Computed values

Compound  Functional  Unit cell volume [Å³]  Number of formula units Z  Volume per atom [Å³]
L12 Zr3Al  optB86b-vdW  82.44  1  20.61